Computed values

Formula, Symmetry, Functional, Result
Pb2Sn2S2TeSe, C2/m, PBEsol, cell volume 863.0 Å³; number of atoms in the cell 32
Ta3VCr2Co2, I4mm, PET-OMat-S (machine-learned potential), cell volume (Z = 2) 224.1 Å³